Calculated properties

CuNiSb2 (space group P-3m1, no. 164) was studied in rev-vdW-DF2, where its cell volume V equals 76.66 Å³ and its number of formula units Z equals 1.
Within rVV10, BiAsSe3 (space group R3m) is found to have a unit cell volume (hexagonal axes, 15 atoms) of 403.8 Å³.
Within r²SCAN, Ac3Cu3Sb4 (space group I-43d, no. 220) is found to have a volume of the conventional unit cell of 1047 Å³ and a number of atoms in the cell of 40.
S4SeY4 (space group C2/m, no. 12) was studied in GGA-PBEsol, where its volume of the conventional unit cell (18 atoms) equals 421.6 Å³ and its volume per atom equals 23.42 Å³.
Within GGA-PBEsol, Co2IrNi5 (space group I4/mmm, no. 139) is found to have a cell volume (16 atoms) of 176.0 Å³ and a volume per atom of 11.00 Å³.
Within r²SCAN, Li8As2Se (space group Immm) is found to have a volume of the unit cell (22 atoms) of 339.5 Å³.
Within GGA-PBEsol, Sc3S4 (space group I-43d) is found to have a cell volume (Z = 4) of 474.3 Å³.
Within r2SCAN+U+rVV10, Cu2La2O5 (space group Cmcm, no. 63) is found to have a volume of the conventional unit cell (Z = 4) of 469.4 Å³.
Within HSE, AsGe4Li4P3 (space group R3m, no. 160) is found to have a volume of the unit cell (hexagonal axes) of 689.8 Å³ and a number of formula units Z of 3.
Pb3BiV3O12 (space group Cc) was studied in MS2, where its volume of the unit cell equals 1247 Å³ and its number of atoms in the cell equals 76.
AlGa5Zr4 (space group P4/m, no. 83) was studied in r²SCAN, where its cell volume equals 184.0 Å³ and its number of atoms in the cell equals 10.
BrRb (space group R3m, no. 160) was studied in LDA, where its cell volume (hexagonal axes, Z = 6) equals 447.5 Å³.
Br2ClHK4 (space group P2/m, no. 10) was studied in PET-OMat-S (machine-learned potential), where its unit cell volume equals 266.1 Å³ and its number of atoms in the cell equals 8.
Within r²SCAN, MoPd7 (space group P-6m2) is found to have a volume of the unit cell (Z = 1) of 119.0 Å³.
CdLi2P2Zn (space group P-4m2, no. 115) was studied in LDA, where its unit cell volume (6 atoms) equals 97.00 Å³ and its volume per atom equals 16.17 Å³.
K2O (space group P42/mnm, no. 136) was studied in SevenNet-l3i5 (machine-learned potential), where its unit cell volume (Z = 2) equals 161.2 Å³.
Within GGA-PBE, K2S3 (space group Cmc21, no. 36) is found to have a volume of the unit cell (20 atoms) of 554.7 Å³.
B2CaO6Zr (space group R-3, no. 148) was studied in r2SCAN+rVV10, where its volume of the conventional unit cell (hexagonal axes) equals 336.9 Å³ and its number of formula units Z equals 3.
Ag2BeSe2SiTe2 (space group C2, no. 5) was studied in LDA, where its unit-cell volume equals 377.5 Å³ and its number of atoms in the cell equals 16.
Within r2SCAN+U, GeLi4O10SiV2 (space group P-4m2, no. 115) is found to have a unit cell volume of 185.0 Å³, a number of atoms in the cell of 18 and a volume per atom of 10.28 Å³.
Within r²SCAN, O5SbTa (space group P4/n, no. 85) is found to have a unit cell volume (14 atoms) of 187.3 Å³.
Mo3N5Nb2 (space group P-6m2, no. 187) was studied in PET-OMat-S (machine-learned potential), where its unit cell volume equals 105.4 Å³, its number of formula units Z equals 1 and its volume per atom equals 10.54 Å³.
Within GGA-PBEsol, AuCdIn (space group F-43m, no. 216) is found to have a unit cell volume (Z = 4) of 271.5 Å³.
Br3CsIn (space group P-3m1, no. 164) was studied in r2SCAN+rVV10, where its cell volume V equals 396.4 Å³ and its number of formula units Z equals 2.
Li3SbTe4 (space group Fmm2, no. 42) was studied in PET-OMat-S (machine-learned potential), where its volume of the conventional unit cell equals 1055 Å³ and its number of formula units Z equals 4.
Within GGA-PBE, MnFeAs (space group P4/nmm) is found to have a volume of the unit cell of 81.34 Å³ and a number of atoms in the cell of 6.
Hg2In8SnSe3S13 (space group R3m) was studied in r2SCAN+rVV10, where its unit-cell volume (hexagonal axes, Z = 3) equals 1922 Å³.
Al3B2Fe5 (space group P4/mbm, no. 127) was studied in r²SCAN, where its volume of the conventional unit cell (20 atoms) equals 214.8 Å³.
Within GGA-PBEsol, In2Sr (space group I41/amd, no. 141) is found to have a unit cell volume of 375.8 Å³, a number of formula units Z of 4 and a volume per atom of 31.31 Å³.
Within SOGGA, LuPd (space group P21/m, no. 11) is found to have a volume of the unit cell (Z = 2) of 80.62 Å³.
ilmenite-type GeMgO3 (space group R-3, no. 148) was studied in PET-OMAD-S (machine-learned potential), where its unit cell volume (hexagonal axes) equals 293.7 Å³, its number of atoms in the cell equals 30 and its volume per atom equals 9.791 Å³.
Within r²SCAN, AlGaLi2O4 (space group I-4, no. 82) is found to have a volume of the conventional unit cell (16 atoms) of 166.3 Å³.